InTaS2 (No. 187) | DFT-PBEsol | unit-cell volume: 80.92 Å³ | number of formula units Z: 1
Mg4TeS3 (No. 221) | DFT (r2SCAN) | unit cell volume: 159.9 Å³ | number of formula units Z: 1 | volume per atom: 19.99 Å³
Ga2PAs (Pmc21) | DFT-PBEsol | unit cell volume: 170.5 Å³ | number of formula units Z: 2
TiS (No. 187) | optB88-vdW | unit cell volume: 30.11 Å³ | number of atoms in the cell: 2
CsCu2Br3 (No. 63) | DFT (r2SCAN) | unit cell volume (Z = 4): 704.9 Å³
NiIrCl5 (No. 12) | r²SCAN+U+rVV10 | cell volume: 2974 Å³ | number of formula units Z: 20
FeCoPt2 (No. 139) | DFT-PBEsol | cell volume: 105.6 Å³ | number of atoms in the cell: 8
CdMnTi2O6 (No. 146) | DFT-PBE | cell volume (hexagonal axes): 347.0 Å³ | number of formula units Z: 3